Calculated properties

r2SCAN predicts that monoclinic Pt8ZnAl2 (C2/m) has an electrons per atom (filled shells, Pt 5d) of 9.1, a band centre from the Fermi level (filled shells, Pt 5d) of -3.48 eV, an electrons per atom (filled shells, Zn 3d) of 10, a band centre from the Fermi level (filled shells, Zn 3d) of -7.29 eV, an electrons per atom (filled shells, Al 3p) of 2.2 and a band centre from the Fermi level (filled shells, Al 3p) of -5.03 eV.
r2SCAN predicts that tetragonal LuCoGa5 (P4/mmm) has a mean phonon frequency (Lu) of 118 cm-1, a mean phonon frequency (Co) of 211 cm-1 and a mean phonon frequency (Ga) of 151 cm-1.
r2SCAN predicts that monoclinic AgHg2PdF8 (P2/m) has an energy above hull of 51 meV/atom, a cohesive energy of 2.71 eV/atom, a density of 6.95 g/cm³ and a formation energy with spin-orbit coupling of -1.461 eV/atom.
HSE06 with spin–orbit coupling predicts that rhombohedral Ta2Ru3Sn2 (R3m) has a undoped conductivity over relaxation time (a, 600 K) of 0.0017 ×10¹⁸ per Ω m s, a undoped conductivity over relaxation time (a, 900 K) of 0.052 ×10¹⁸ per Ω m s, a undoped conductivity over relaxation time (c, 600 K) of 0.0020 ×10¹⁸ per Ω m s and a undoped conductivity over relaxation time (c, 900 K) of 0.055 ×10¹⁸ per Ω m s.
r²SCAN+U gives triclinic Cs4Co3F10 (P-1) an elastic constant (C11) of 62.9 GPa, an elastic constant (C12) of 26.2 GPa, an elastic constant (C13) of 25.2 GPa, an elastic constant (C22) of 59.9 GPa, an elastic constant (C23) of 27.1 GPa and an elastic constant (C33) of 60.0 GPa.
mBEEF gives Nb3VAs4Te4 (C2) (at 8 GPa) a calculated band gap of 0.00 eV.
r²SCAN+rVV10 predicts that monoclinic Fr2U3S8 (C2/m) has a field gradient Vzz (Fr) of -20.3 ×10²¹ V/m² and a field gradient's asymmetry (Fr) of 0.25.
r2SCAN predicts that tetragonal BaRuSi (P4/nmm) has a mean Bader charge (Ba) of 1.09 e, a mean Bader charge (Ru) of -1.01 e and a mean Bader charge (Si) of -0.08 e.
r2SCAN predicts that tetragonal Na2CaV4O12 (P4/nbm) has a rms displacement at 298 K (Na, c) of 0.125 Å, a rms displacement at 298 K (Na, perpendicular to c) of 0.132 Å, a rms displacement at 298 K (Ca, c) of 0.095 Å, a rms displacement at 298 K (Ca, perpendicular to c) of 0.089 Å, a rms displacement at 298 K (V, c) of 0.088 Å and a rms displacement at 298 K (V, perpendicular to c) of 0.083 Å.
r²SCAN+U gives K4U3MoO12 (I4/mmm) a mean on site force constant (K) of 40 N/m, a mean on site force constant (U) of 593 N/m, a mean on site force constant (Mo) of 244 N/m and a mean on site force constant (O) of 137 N/m.
r²SCAN+rVV10 gives monoclinic SbAsF8 (P21/m) an electrons per atom (filled shells, Sb 5s) of 0.6, a band centre from the valence band top (filled shells, Sb 5s) of -7.76 eV, an electrons per atom (filled shells, Sb 5p) of 0.8, a band centre from the valence band top (filled shells, Sb 5p) of -4.45 eV, an electrons per atom (filled shells, As 4s) of 1.6 and a band centre from the valence band top (filled shells, As 4s) of -5.56 eV.
r²SCAN shifted to the HSE06 gap predicts that monoclinic calcium aluminum pentahydride (P21/c) has a refractive index at 589 nm (along b) of 2.00, a refractive index at 589 nm (at 52° from a) of 2.03 and a refractive index at 589 nm (at 14° from c) of 2.05.